First-principles data

We ran r²SCAN on Sr2YbTaO6 [P21/c] (at 600 K) and found that its phonon frequency below which 50% of the heat is carried for a grain size of 100 nm is 60 cm-1 and its phonon frequency below which 90% of the heat is carried for a grain size of 100 nm is 227 cm-1. We ran r2SCAN+U on chromium tin oxide (CrSnO4) [C2/m] (at a temperature of 300 K) and found that its phonon frequency below which 50% of the heat is carried for a grain size of 100 nm is 143 cm-1 and its phonon frequency below which 90% of the heat is carried for a grain size of 100 nm is 316 cm-1. When CuZn(SO4)2 [P21/c] (at 600 K) is calculated with r²SCAN, the phonon frequency below which 50% of the heat is carried for a grain size of 100 nm is 68 cm-1 and the phonon frequency below which 90% of the heat is carried for a grain size of 100 nm is 279 cm-1. When Ca6TeSe5 [C2/m] (at a temperature of 600 K) is calculated with r2SCAN+rVV10, the phonon frequency below which 50% of the heat is carried for a grain size of 100 nm is 72 cm-1 and the phonon frequency below which 90% of the heat is carried for a grain size of 100 nm is 129 cm-1. When calcium gallium arsenide (CaGa2As2) [R-3m] (at a temperature of 300 K) is calculated with r²SCAN, the phonon frequency below which 50% of the heat is carried for a grain size of 100 nm is 78 cm-1 and the phonon frequency below which 90% of the heat is carried for a grain size of 100 nm is 164 cm-1. We ran r²SCAN on LiAlSe2 [Pna21] (at 300 K) and found that its phonon frequency below which 50% of the heat is carried for a grain size of 100 nm is 54 cm-1 and its phonon frequency below which 90% of the heat is carried for a grain size of 100 nm is 116 cm-1.